Crystal; Space group; Functional; Remark; Result
orthorhombic HfTe5; Cmcm; r2SCAN with spin–orbit coupling; The undoped crystal's own electrons and holes change the coefficient by 10 μV/K or more up to 10¹⁹ per cm³ at 300 K, up to 10²⁰ at 600 K and up to 10²⁰ at 900 K, and the second set's often at heavier doping and lower temperature too. Those values, of which some even have their sign reversed, hang on the gap, and on giving electrons and holes the same relaxation time. r2SCAN can close a real gap. HSE06 gives these bands a gap of 0.06 eV; "intrinsic thermopower at 300 K -72 μV/K; intrinsic thermopower at 600 K -76 μV/K; intrinsic thermopower at 900 K -60 μV/K"
tetragonal Y2MgAu4In; P4/mmm; r2SCAN; -; "Y 4d contribution to N(EF) in states per eV per Y atom 0.83; Au 5d contribution to N(EF) in states per eV per Au atom 0.080; In 5s contribution to N(EF) in states per eV per In atom 0.036; In 5p contribution to N(EF) in states per eV per In atom 0.53"